First-principles data

crystal, symmetry, method, result
tetragonal Al1 Cu3, "I4/mmm, tetragonal", r2SCAN meta-GGA, unit cell volume 96.40 Å³; number of atoms in the cell 8
trigonal N1 Sc10 Sn6, "P-31m, trigonal", r2SCAN meta-GGA, unit cell volume (Z = 1) 369.4 Å³; volume per atom 21.73 Å³
rock-salt LaSb, -, r2SCAN meta-GGA, unit cell volume (8 atoms) 282.7 Å³
cubic Ga1 Mg3, "Pm-3m, cubic", r²SCAN-L, unit cell volume 78.82 Å³; number of atoms in the cell 4; volume per atom 19.70 Å³
triclinic As2 Au1 Pt9 Se6, "P1, triclinic", DFT (PBEsol), unit cell volume 332.1 Å³; number of atoms in the cell 18
hexagonal Co1 Cu2 Ni1, "P-6m2, hexagonal", DFT (PBEsol), unit cell volume (4 atoms) 43.37 Å³
orthorhombic Ge2 Li1 Na1, "Imm2, orthorhombic", PET-MAD-S 1.6 (machine-learned potential), unit cell volume 215.8 Å³; number of atoms in the cell 8
triclinic As3 Ca2 Cr1, "P-1, triclinic", DFT (PBEsol), unit cell volume 258.3 Å³; number of atoms in the cell 12